Simulation summary

Task: estimate the r2SCAN meta-GGA result for BaCa2RhIn in P4/mmm.
Answer: bulk modulus 38 GPa

Task: estimate the r2SCAN meta-GGA result for Nb2Pd3 in Immm (under uniaxial strain of +3% in the [010] direction).
Answer: minimum optical phonon frequency ω_min at the Γ point (imaginary modes negative) 78.52 cm^-1

Task: estimate the r2SCAN meta-GGA result for a (010)-oriented surface of α-Y2Si2O7 (O (out of 3 O) termination above O, 2 O (out of 3 O) and Si).
Answer: surface relaxation Δz of the outer O atoms (relative to the slab center, outward positive) -0.73 Å

Task: estimate the DFT (PBEsol) result for ordered ZnSn0.5Si0.5As1.5P0.5 in P1.
Answer: volume 22.4 Å³/atom

Task: estimate the r²SCAN+rVV10 result for C10H9CuN3O6PV in P-1.
Answer: stiffness coefficient c44 11.7 GPa, stiffness coefficient c55 8.9 GPa, stiffness coefficient c66 6.3 GPa, stiffness coefficient c14 -2.5 GPa, stiffness coefficient c15 -3.3 GPa and stiffness coefficient c16 -1.8 GPa

Q: What does r2SCAN meta-GGA give for ordered Rb0.5K0.5InO in Cm?
A: The hole mass along the b-axis is 0.64 m_e, the m_h* (5° from c*) is 0.92 m_e and the m_h at 5° to [100] is 2.8 m_e.

Q: What does vdW-DF-cx give for TaCuGa2 in P4/mmm?
A: The DOS within ~0.4 eV of E_F is 0.239 states/eV per atom.

Task: estimate the r2SCAN meta-GGA result for NbNiP2 in P63/mmc.
Answer: ρ × λ (worst axis) 20.7 ×10⁻¹⁶ Ω m²